Task: estimate the PBEsol+DMFT at 600 K with a fixed double counting result for LaCoAl4 (space group Pmma).
Answer: magnetic-ion share of the DMFT DOS at the gap edge where that share is smaller (0 if gapless or if a wide band sets the gap) 0.00 % and electronic heat capacity coefficient by DMFT 3.6 mJ/(mol K²)

Q: What does PBEsol+DMFT at 600 K with a fixed double counting give for V3Al2C (space group P4132)?
A: The magnetic-ion share of the DMFT DOS at the gap edge where that share is smaller (0 if gapless or if a wide band sets the gap) is 0.00 % and the electronic heat capacity coefficient by DMFT is 8.76 mJ/(mol K²).

Task: estimate the r²SCAN+DMFT at 600 K with a fixed double counting result for TiNb2C3 (space group P-3m1) (double counting: fixed, bands: r2scan, kelvin: 600).
Answer: magnetic-ion share of the DMFT DOS at the gap edge where that share is smaller (0 if gapless or if a wide band sets the gap) 0.00 % and electronic heat capacity coefficient by DMFT 4.62 mJ/(mol K²)

Task: estimate the PBEsol+DMFT at 600 K with a fixed double counting result for orthorhombic triiron boride (Fe3B) (space group Pnma).
Answer: magnetic-ion share of the DMFT DOS at the gap edge where that share is smaller (0 if gapless or if a wide band sets the gap) 0.00 % and electronic heat capacity coefficient by DMFT 67.6 mJ/(mol K²)

Q: What does r²SCAN+DMFT at 600 K with a fixed double counting give for Hf2Co3IrIn2 (space group Pn-3m) (double counting: fixed, bands: r2scan, kelvin: 600)?
A: The magnetic-ion share of the DMFT DOS at the gap edge where that share is smaller (0 if gapless or if a wide band sets the gap) is 0.00 % and the electronic heat capacity coefficient by DMFT is 48 mJ/(mol K²).

Q: What does PBEsol+DMFT at 600 K with a fixed double counting give for Ti6GaC (space group R-3)?
A: The magnetic-ion share of the DMFT DOS at the gap edge where that share is smaller (0 if gapless or if a wide band sets the gap) is 0.00 % and the electronic heat capacity coefficient by DMFT is 25.6 mJ/(mol K²).

Q: What does PBEsol+DMFT at 600 K with a fixed double counting give for CrFeP2 (space group Pmn21) (double counting: fixed, bands: pbesol, kelvin: 600)?
A: The magnetic-ion share of the DMFT DOS at the gap edge where that share is smaller (0 if gapless or if a wide band sets the gap) is 0.00 % and the electronic heat capacity coefficient by DMFT is 28.8 mJ/(mol K²).

Task: estimate the r²SCAN+DMFT at 600 K with a fixed double counting result for Ni3Pd5 (space group Im-3m) (double counting: fixed, bands: r2scan, kelvin: 600).
Answer: magnetic-ion share of the DMFT DOS at the gap edge where that share is smaller (0 if gapless or if a wide band sets the gap) 0.00 % and electronic heat capacity coefficient by DMFT 94.4 mJ/(mol K²)

Q: What does PBEsol+DMFT at 600 K with a fixed double counting give for HfTi2Ni9 (space group P63/mmc) (double counting: fixed, bands: pbesol, kelvin: 600)?
A: The magnetic-ion share of the DMFT DOS at the gap edge where that share is smaller (0 if gapless or if a wide band sets the gap) is 0.00 % and the electronic heat capacity coefficient by DMFT is 12 mJ/(mol K²).

Q: What does r²SCAN+DMFT at 600 K with a fixed double counting give for Ti6N (space group P-31c) (double counting: fixed, bands: r2scan, kelvin: 600)?
A: The magnetic-ion share of the DMFT DOS at the gap edge where that share is smaller (0 if gapless or if a wide band sets the gap) is 0.00 % and the electronic heat capacity coefficient by DMFT is 14 mJ/(mol K²).

Q: What does r²SCAN+DMFT at 600 K with a fixed double counting give for HoMgNi2As2 (space group P-3m1) (double counting: fixed, bands: r2scan, kelvin: 600) (remark: 4f levels left out)?
A: The magnetic-ion share of the DMFT DOS at the gap edge where that share is smaller (0 if gapless or if a wide band sets the gap) is 0.00 % and the electronic heat capacity coefficient by DMFT is 8.796 mJ/(mol K²).

Task: estimate the r²SCAN+DMFT at 600 K with a fixed double counting result for FeAl3Si2 (space group Pbcn).
Answer: magnetic-ion share of the DMFT DOS at the gap edge where that share is smaller (0 if gapless or if a wide band sets the gap) 0.00 % and electronic heat capacity coefficient by DMFT 4.2 mJ/(mol K²)

Task: estimate the PBEsol+DMFT at 600 K with a fixed double counting result for Hf2ZrNi9 (space group P63/mmc) (double counting: fixed, bands: pbesol, kelvin: 600).
Answer: magnetic-ion share of the DMFT DOS at the gap edge where that share is smaller (0 if gapless or if a wide band sets the gap) 0.00 % and electronic heat capacity coefficient by DMFT 11 mJ/(mol K²)

Q: What does PBEsol+DMFT at 600 K with a fixed double counting give for Ti2VAl (space group Cmcm) (double counting: fixed, bands: pbesol, kelvin: 600)?
A: The magnetic-ion share of the DMFT DOS at the gap edge where that share is smaller (0 if gapless or if a wide band sets the gap) is 0.00 % and the electronic heat capacity coefficient by DMFT is 17.6 mJ/(mol K²).

Q: What does r²SCAN+DMFT at 600 K with a fixed double counting give for Ti2RuOs (space group Fm-3m) (double counting: fixed, bands: r2scan, kelvin: 600)?
A: The magnetic-ion share of the DMFT DOS at the gap edge where that share is smaller (0 if gapless or if a wide band sets the gap) is 0.00 % and the electronic heat capacity coefficient by DMFT is 1.6 mJ/(mol K²).

Q: What does PBEsol+DMFT at 600 K with a fixed double counting give for Ti3Tc2Sn (space group P-3m1) (double counting: fixed, bands: pbesol, kelvin: 600)?
A: The magnetic-ion share of the DMFT DOS at the gap edge where that share is smaller (0 if gapless or if a wide band sets the gap) is 0.00 % and the electronic heat capacity coefficient by DMFT is 3.66 mJ/(mol K²).

Task: estimate the PBEsol+DMFT at 600 K with a fixed double counting result for MgTi3C2N2 (space group R-3m) (double counting: fixed, bands: pbesol, kelvin: 600).
Answer: magnetic-ion share of the DMFT DOS at the gap edge where that share is smaller (0 if gapless or if a wide band sets the gap) 0.00 % and electronic heat capacity coefficient by DMFT 2.4 mJ/(mol K²)

Task: estimate the PBEsol+DMFT at 600 K with a fixed double counting result for LiLa12Co6 (space group Im-3).
Answer: magnetic-ion share of the DMFT DOS at the gap edge where that share is smaller (0 if gapless or if a wide band sets the gap) 0.00 % and electronic heat capacity coefficient by DMFT 66 mJ/(mol K²)

Task: estimate the PBEsol+DMFT at 600 K with a fixed double counting result for Co6Si2B (space group P-62m).
Answer: magnetic-ion share of the DMFT DOS at the gap edge where that share is smaller (0 if gapless or if a wide band sets the gap) 0.00 % and electronic heat capacity coefficient by DMFT 67.5 mJ/(mol K²)

Task: estimate the r²SCAN+DMFT at 600 K with a fixed double counting result for Y12FeCo4Pb (space group Immm) (double counting: fixed, bands: r2scan, kelvin: 600).
Answer: magnetic-ion share of the DMFT DOS at the gap edge where that share is smaller (0 if gapless or if a wide band sets the gap) 0.00 % and electronic heat capacity coefficient by DMFT 16 mJ/(mol K²)

Q: What does r²SCAN+DMFT at 600 K with a fixed double counting give for MgTi4N5 (space group Immm)?
A: The magnetic-ion share of the DMFT DOS at the gap edge where that share is smaller (0 if gapless or if a wide band sets the gap) is 0.00 % and the electronic heat capacity coefficient by DMFT is 7.9 mJ/(mol K²).

Task: estimate the r²SCAN+DMFT at 600 K with a fixed double counting result for Gd2CoSn4 (space group Amm2).
Answer: magnetic-ion share of the DMFT DOS at the gap edge where that share is smaller (0 if gapless or if a wide band sets the gap) 0.00 % and electronic heat capacity coefficient by DMFT 9.73 mJ/(mol K²)

Task: estimate the PBEsol+DMFT at 600 K with a fixed double counting result for Ti3TaC2 (space group R-3m).
Answer: magnetic-ion share of the DMFT DOS at the gap edge where that share is smaller (0 if gapless or if a wide band sets the gap) 0.00 % and electronic heat capacity coefficient by DMFT 11.34 mJ/(mol K²)

Task: estimate the PBEsol+DMFT at 600 K with a fixed double counting result for Zr2Ni3Ga5 (space group Cmc21).
Answer: magnetic-ion share of the DMFT DOS at the gap edge where that share is smaller (0 if gapless or if a wide band sets the gap) 0.00 % and electronic heat capacity coefficient by DMFT 9 mJ/(mol K²)